Computed values

Crystal; Symmetry; Theory; Result
Ge4Ni3PdSr2; P-4m2, #115; DFT (r2SCAN); "energy above hull 45 meV/atom; cohesive energy 4.25 eV/atom; states at Fermi level 0.53 per eV per atom; unenhanced Sommerfeld coefficient 12.6 mJ/(mol K²); density 6.97 g/cm³"
Fe4Ga4La3; I-43m, #217; DFT (r2SCAN); "energy above hull 159 meV/atom; cohesive energy 4.12 eV/atom; states at Fermi level 0.47 per eV per atom; unenhanced Sommerfeld coefficient 12.2 mJ/(mol K²); density 6.74 g/cm³"
AlB2Mg2Ru5; P4/mbm, #127; DFT (r2SCAN); "energy above hull 89 meV/atom; cohesive energy 5.38 eV/atom; states at Fermi level 0.71 per eV per atom; unenhanced Sommerfeld coefficient 16.6 mJ/(mol K²); density 7.83 g/cm³"
La4SiAs2Se; P2/m; r2SCAN+rVV10; "energy above hull 42 meV/atom; cohesive energy 5.51 eV/atom; states at Fermi level 0.13 per eV per atom; unenhanced Sommerfeld coefficient 2.48 mJ/(mol K²); density 5.74 g/cm³"
CuInNi14; Amm2, #38; DFT (r2SCAN); "energy above hull 80 meV/atom; cohesive energy 4.41 eV/atom; states at Fermi level 1.10 per eV per atom; unenhanced Sommerfeld coefficient 41.6 mJ/(mol K²); density 9.31 g/cm³"
BaIn9Ni2; P6/mmm, #191; DFT (r2SCAN); "energy above hull 46 meV/atom; cohesive energy 3.01 eV/atom; states at Fermi level 0.41 per eV per atom; unenhanced Sommerfeld coefficient 11.8 mJ/(mol K²); density 7.41 g/cm³"
Ag2Al3Y3; Cmcm, #63; DFT (r2SCAN); "energy above hull 25 meV/atom; cohesive energy 4.06 eV/atom; states at Fermi level 0.57 per eV per atom; unenhanced Sommerfeld coefficient 10.80 mJ/(mol K²); density 5.21 g/cm³"
Ge2PdSc6; P-62m, #189; DFT (r2SCAN); "energy above hull 62 meV/atom; cohesive energy 4.71 eV/atom; states at Fermi level 0.54 per eV per atom; unenhanced Sommerfeld coefficient 11.52 mJ/(mol K²); density 4.63 g/cm³"
Y3HfCo8; R3m; DFT (r2SCAN); "energy above hull 76 meV/atom; cohesive energy 4.82 eV/atom; states at Fermi level 0.73 per eV per atom; unenhanced Sommerfeld coefficient 20.5 mJ/(mol K²); density 8.47 g/cm³; formation energy with spin-orbit coupling -0.110 eV/atom"
GdIrO6Sr2; C2/m, #12; DFT (r2SCAN); "energy above hull 5 meV/atom; cohesive energy 5.73 eV/atom; states at Fermi level 0.30 per eV per atom; unenhanced Sommerfeld coefficient 7.1 mJ/(mol K²); density 7.36 g/cm³; formation energy with spin-orbit coupling -2.571 eV/atom"
Sr6Au3P; P21/c; DFT (r2SCAN); "energy above hull 76 meV/atom; cohesive energy 3.20 eV/atom; states at Fermi level 0.55 per eV per atom; unenhanced Sommerfeld coefficient 12.9 mJ/(mol K²); density 5.38 g/cm³; formation energy with spin-orbit coupling -0.758 eV/atom"
Ag4BaCa2La; R-3m, #166; DFT (r2SCAN); "energy above hull 38 meV/atom; cohesive energy 2.96 eV/atom; states at Fermi level 0.61 per eV per atom; unenhanced Sommerfeld coefficient 11.52 mJ/(mol K²); density 5.80 g/cm³"
ScGeTe3; P21/m; r2SCAN+rVV10; "energy above hull 100 meV/atom; cohesive energy 3.81 eV/atom; states at Fermi level 0.48 per eV per atom; unenhanced Sommerfeld coefficient 5.65 mJ/(mol K²); density 5.69 g/cm³; formation energy with spin-orbit coupling -0.646 eV/atom"
Hf2IrPd; C2/m; DFT (r2SCAN); "energy above hull 0.0 meV/atom; cohesive energy 6.88 eV/atom; states at Fermi level 0.65 per eV per atom; unenhanced Sommerfeld coefficient 6.08 mJ/(mol K²); density 14.93 g/cm³; formation energy with spin-orbit coupling -0.890 eV/atom"
As3SSc4; Cmmm, #65; DFT (r2SCAN); "energy above hull 3 meV/atom; cohesive energy 5.21 eV/atom; states at Fermi level 0.23 per eV per atom; unenhanced Sommerfeld coefficient 4.40 mJ/(mol K²); density 4.57 g/cm³"
B2HfMn4; Cmmm, #65; DFT (r2SCAN); "energy above hull 108 meV/atom; cohesive energy 4.87 eV/atom; states at Fermi level 0.39 per eV per atom; unenhanced Sommerfeld coefficient 6.51 mJ/(mol K²); density 8.72 g/cm³; formation energy with spin-orbit coupling -0.351 eV/atom"